With r2SCAN meta-GGA, we obtain for Ni3In2Sn in P6/mmm, no. 191 an EFG tensor eigenvalue Vzz for Ni of -3.88 ×10²¹ V/m², an EFG asymmetry parameter η at the Ni site of 0.07, an abs(CQ) for Ni of 15.2 MHz, a highest NQR transition frequency for Ni of 7.60 MHz, an EFG tensor eigenvalue Vzz for In of -16.7 ×10²¹ V/m² and an EFG asymmetry parameter η at the In site of 0.00.
Calculations on Ca2Au2ZnIn3 in Cm, no. 8 with r2SCAN meta-GGA yield an EFG tensor eigenvalue Vzz for Zn of 2.27 ×10²¹ V/m², an EFG asymmetry parameter η at the Zn site of 0.48, an abs(CQ) for Zn of 6.69 MHz and a highest NQR transition frequency for Zn of 1.93 MHz.
Calculations on C4H6AgN3O3S in P-1, no. 2 with r2SCAN+rVV10 yield an EFG tensor eigenvalue Vzz for Ag of -13.4 ×10²¹ V/m², an EFG asymmetry parameter η at the Ag site of 0.63, an EFG tensor eigenvalue Vzz for S of 14.8 ×10²¹ V/m², an EFG asymmetry parameter η at the S site of 0.48, an abs(CQ) for S of 24.8 MHz and a highest NQR transition frequency for S of 12.9 MHz.
With r2SCAN meta-GGA, we obtain for Zn3MnSe4 in I-42m an EFG tensor eigenvalue Vzz for Mn of -0.012 ×10²¹ V/m², an EFG asymmetry parameter η at the Mn site of 0.20, an abs(CQ) for Mn of 0.098 MHz, a highest NQR transition frequency for Mn of 0.029 MHz, an EFG tensor eigenvalue Vzz for Se of -6.53 ×10²¹ V/m² and an EFG asymmetry parameter η at the Se site of 0.10.